First-principles data

With BEEF-vdW, we obtain for La₃SnO (Pm-3m, No. 221) a cell volume V (5 atoms) of 131.8 Å³.

Calculations on RuGa₃ (P4₂/mnm, No. 136) with DFT-r2SCAN yield a cell volume V of 281.0 Å³ and a number of atoms in the cell of 16.

With SevenNet-0 (machine-learned potential), we obtain for Y2CoGa8 (P4/mmm) a cell volume V (Z = 1) of 200.8 Å³.

With DFT-r2SCAN, we obtain for Rh₃AgGa₂ (P4/mmm, No. 123) a cell volume V of 85.41 Å³ and a number of formula units Z of 1.